PBEsol+D3(BJ) predicts that Ba2MgSeO6 (Fm-3m, No. 225) has a unit-cell volume of 491.2 Å³ and a number of formula units Z of 4.
r²SCAN+U gives ZrTiF6 (Fm-3m) a cell volume V (32 atoms) of 564.2 Å³ and a volume per atom of 17.63 Å³.